Simulation summary

## yttrium titanium nitride YTi₂N₃ (I4/mmm), fixed YZr₂N₃ cell
r2SCAN results
density of electronic states g(E) within roughly 0.2 eV on either side of the Fermi level: 0.446 states/eV per atom

## hafnium titanium carbide Hf₂TiC₃ (I4/mmm), fixed Hf₂ZrC₃ cell
HSE06 results
density of electronic states g(E) within roughly 0.2 eV on either side of the Fermi level: 0.093 states/eV per atom

## ZrGeS₃Te (P3m1), fixed ZrSnS₃Te cell
r2SCAN results
density of electronic states g(E) within roughly 0.2 eV on either side of the Fermi level: 0.161 states/eV per atom

## zirconium cobalt silicide Zr₂CoSi₂ (C2/m), uniaxial [010] strain of +1.6%, laterally clamped
optB86b-vdW results
density of electronic states g(E) within roughly 0.2 eV on either side of the Fermi level: 0.727 states/eV per atom

## iron gallium aluminum nitride Fe₄GaAlN₂ (P6̄m2)
PBEsol results
density of electronic states g(E) within roughly 0.2 eV on either side of the Fermi level: 0.873 states/eV per atom
spin polarization P close to the Fermi level: -33.05 %
largest on-site spin moment: 0.184 Bohr magnetons

## MnAu2Ga (Fm-3m), (110) surface, 4.5 Å film
LDA results
density of electronic states g(E) within roughly 0.2 eV on either side of the Fermi level: 0.541 states/eV per atom
largest on-site spin moment: 4.012 Bohr magnetons

## hafnium iridium carbide Hf₂Ir₆C (Fm3̄m)
PBEsol results
density of electronic states g(E) within roughly 0.2 eV on either side of the Fermi level: 0.407 states/eV per atom
modulus of rigidity (Hill average): 158.8 GPa
Hill-averaged Young's modulus: 407.0 GPa
C11: 495.8 GPa
C12: 217.8 GPa
C44: 173.6 GPa

## La6ZnIn (I4/mmm)
r2SCAN results
density of electronic states g(E) within roughly 0.2 eV on either side of the Fermi level: 1.211 states/eV per atom

## scandium dioxide (ScO₂) (P4₂/mnm)
LDA results
density of electronic states g(E) within roughly 0.2 eV on either side of the Fermi level: 1.315 states/eV per atom
relative energy vs. the C2/m polymorph: 485.2 meV/atom

## Hf-V-Rh compound Hf₂V₃Rh (R3̄m)
AM05 results
density of electronic states g(E) within roughly 0.2 eV on either side of the Fermi level: 0.712 states/eV per atom

## Ni2HfSi (Pmma)
LDA results
density of electronic states g(E) within roughly 0.2 eV on either side of the Fermi level: 0.547 states/eV per atom

## Y-Ni-Zn compound Y₂NiZn (P2₁/m)
LDA results
density of electronic states g(E) within roughly 0.2 eV on either side of the Fermi level: 0.863 states/eV per atom

## lanthanum ruthenium cobalt boride LaRuCoB₂ (I4̄m2)
BEEF-vdW results
density of electronic states g(E) within roughly 0.2 eV on either side of the Fermi level: 0.332 states/eV per atom

## RhNiAl2 (Fm-3m), (110) surface, 12.4 Å film
HSE03+SOC results
density of electronic states g(E) within roughly 0.2 eV on either side of the Fermi level: 0.400 states/eV per atom

## Ta4IrMg3 (Pmmm), on the lattice of Ta4IrZn3
PBEsol results
density of electronic states g(E) within roughly 0.2 eV on either side of the Fermi level: 0.534 states/eV per atom

## Zr-Au compound ZrAu (P4/mmm)
PBEsol+SOC results
density of electronic states g(E) within roughly 0.2 eV on either side of the Fermi level: 1.059 states/eV per atom
mean Fermi velocity ⟨vF⟩: 5.180 10⁵ m/s